Calculated properties

- La₅Sn₂O₁₂ (lanthanum tin oxide) (C2/m): r²SCAN nearest neighbours (Sn–O) 2.05 Å, nearest neighbours (La–O) 2.40 Å